Pb2TiTcO6 [Pma2] | DFT (r2SCAN) | cell volume (Z = 4): 504.0 Å³
marshite (CuI) | PBE+D3 | cell volume (Z = 4): 225.7 Å³
Al4CoLa [Cmcm, orthorhombic] | DFT (r2SCAN) | cell volume: 440.4 Å³ | number of atoms in the cell: 24 | volume per atom: 18.35 Å³
B2O4Pd [I-42d, tetragonal] | DFT (r2SCAN) | cell volume: 779.5 Å³ | number of formula units Z: 12
KN3 [R-3m, rhombohedral] | hybrid DFT (HSE06) | cell volume (hexagonal axes, 12 atoms): 250.6 Å³
TiFe4Al8 [I4/mmm] | DFT (r2SCAN) | cell volume (26 atoms): 360.1 Å³
GaLaNi2 [R-3m, rhombohedral] | DFT (r2SCAN) | cell volume (hexagonal axes, Z = 3): 218.4 Å³
Li2Sb4Sr3Zn2 [P-3m1, trigonal] | DFT (r2SCAN) | cell volume (Z = 1): 304.6 Å³ | volume per atom: 27.69 Å³
Cu2F4Mn [P4122, tetragonal] | PBE+U | cell volume (28 atoms): 423.1 Å³
Sc2N [P63mc] | DFT (r2SCAN) | cell volume (Z = 2): 96.93 Å³
As2MgPb2 [C2/m, monoclinic] | DFT (PBEsol) | cell volume (Z = 2): 258.3 Å³
HgZn4S4Se [R3m] | DFT (r2SCAN) | cell volume (hexagonal axes): 638.7 Å³ | number of atoms in the cell: 30
LiYB [Cmcm] | DFT (r2SCAN) | cell volume: 230.0 Å³ | number of formula units Z: 4
BaPbHf2O6 [P4/mmm] | DFT (PBEsol) | cell volume (Z = 1): 141.0 Å³
Ge3N4 [P-43m, cubic] | DFT (r2SCAN) | cell volume (Z = 1): 81.69 Å³
Br4K2Mn [I4/mmm, tetragonal] | hybrid DFT (HSE06) (remark: not the ground state) | cell volume: 472.6 Å³ | number of formula units Z: 2